We ran rev-vdW-DF2 on MoSeI (space group #216) and found that its conventional cell volume is 1161 Å³, its number of atoms in the cell is 48 and its volume per atom is 24.19 Å³.
We ran PBE+U on Ni4MnGeO8 (space group #216) and found that its unit cell volume is 582.4 Å³, its number of atoms in the cell is 56 and its volume per atom is 10.40 Å³.
We ran LDA on GeSnO4 (space group P2/c) and found that its unit cell volume is 123.3 Å³ and its number of formula units Z is 2.
When LiNiCrO4 (space group #74) is calculated with r²SCAN, the volume of the unit cell is 266.6 Å³ and the number of formula units Z is 4.
When La2AgC (space group #166) is calculated with HISS, the unit cell volume (hexagonal axes, 12 atoms) is 304.8 Å³.
When RbKPdC2 (space group #156) is calculated with HSE06, the unit cell volume (Z = 1) is 128.2 Å³.
We ran r²SCAN on V6Ga2CN (space group #12) and found that its unit cell volume (20 atoms) is 237.9 Å³ and its volume per atom is 11.89 Å³.
When Zn3PAs (space group #67) is calculated with AM05, the unit cell volume (Z = 4) is 381.4 Å³.
We ran PBEsol on Ba2CoPtN (space group P4/mmm) (remark: not the ground state; doubtful) and found that its unit cell volume (5 atoms) is 108.7 Å³ and its volume per atom is 21.73 Å³.
When WTaSTe3 (space group #156) is calculated with rev-vdW-DF2, the volume of the conventional unit cell (6 atoms) is 144.2 Å³.
When Ti3TcZn2 (space group #123) is calculated with r²SCAN, the cell volume V is 91.80 Å³ and the number of atoms in the cell is 6.
We ran PBE on hexagonal zinc metatitanate and found that its cell volume (hexagonal axes, 30 atoms) is 320.4 Å³.
We ran MACE-MPA-0 (machine-learned potential) on Pt3Ge2 (space group #63) and found that its volume of the unit cell is 328.5 Å³ and its number of atoms in the cell is 20.
We ran PET-OMAD-S (machine-learned potential) on Ti2NbAl3 (space group #65) and found that its unit-cell volume is 191.6 Å³, its number of formula units Z is 2 and its volume per atom is 15.96 Å³.
When MgIn2S4 (space group Pnma) is calculated with r²SCAN, the unit-cell volume (Z = 4) is 625.2 Å³.
When MgGa2 (space group #189) is calculated with PBEsol, the unit cell volume is 164.9 Å³ and the number of formula units Z is 3.
When BN (space group Fmm2) is calculated with LDA, the cell volume V (8 atoms) is 68.66 Å³ and the volume per atom is 8.582 Å³.
We ran r²SCAN on Na3GaSiO5 (space group Pna21) and found that its unit-cell volume (40 atoms) is 506.8 Å³ and its volume per atom is 12.67 Å³.
We ran optB88-vdW on EuTiO3 (space group Pm-3m) and found that its unit-cell volume (5 atoms) is 59.90 Å³.
When gallium oxide (space group #148) is calculated with MACE-MPA-0 (machine-learned potential), the unit cell volume (hexagonal axes) is 313.8 Å³ and the number of formula units Z is 6.
When InGaAsSb (space group #46) is calculated with PBEsol, the unit cell volume is 908.9 Å³ and the number of atoms in the cell is 32.
When K2RbAsF6 (space group #225) is calculated with r²SCAN, the cell volume is 792.6 Å³ and the number of formula units Z is 4.
When Cd2Zn2S3Te (space group R3m) is calculated with LDA, the unit cell volume (hexagonal axes, 24 atoms) is 561.2 Å³.
When Nb3Si2S6F6 (space group Cm) is calculated with vdW-DF3-opt2, the unit cell volume is 623.6 Å³, the number of atoms in the cell is 34 and the volume per atom is 18.34 Å³.
We ran WC on ScGaN2 (space group R-3m) and found that its unit-cell volume (hexagonal axes) is 125.2 Å³ and its number of atoms in the cell is 12.
When Ni4AgZn4Al (space group #123) is calculated with r²SCAN+rVV10, the cell volume V is 122.6 Å³ and the number of formula units Z is 1.
We ran MACE-MPA-0 (machine-learned potential) on Bi2Ge2O7 (space group #12) and found that its unit cell volume is 340.4 Å³ and its number of formula units Z is 2.
When NbAu (space group #123) is calculated with HSE06, the volume of the conventional unit cell is 34.57 Å³ and the number of atoms in the cell is 2.
When Ru2CoAl3 (space group #123) is calculated with PBEsol, the unit cell volume (Z = 1) is 75.63 Å³ and the volume per atom is 12.61 Å³.
When RbSb2Br7 (space group #2) is calculated with r²SCAN+rVV10, the unit cell volume is 685.4 Å³ and the number of atoms in the cell is 20.
We ran HSE06 on CsRbGeCl4 (space group I4mm) and found that its volume of the conventional unit cell (14 atoms) is 471.0 Å³ and its volume per atom is 33.64 Å³.
When Ca6NiSb2 (space group #189) is calculated with r²SCAN+rVV10, the volume of the unit cell (Z = 1) is 264.4 Å³ and the volume per atom is 29.38 Å³.